compound, space group, case, method, WF [eV]
RbSc21Se30, C2/m, (001) surface, r2SCAN meta-GGA, 3.63